Computed values

HfZrIr2As2 (P-4m2) was studied in PBEsol+U, where its cell volume V equals 112.2 Å³ and its number of formula units Z equals 1.

Within MACE-MPA-0 (machine-learned potential), InAl2 (I4/mmm) is found to have a cell volume V (Z = 2) of 119.3 Å³.

Within r2SCAN+rVV10, Na3TeH (Pm-3m) is found to have a cell volume V (Z = 1) of 103.5 Å³.

Within rev-vdW-DF2, HfS5 (Cmcm) is found to have a cell volume V of 522.7 Å³, a number of formula units Z of 4 and a volume per atom of 21.78 Å³.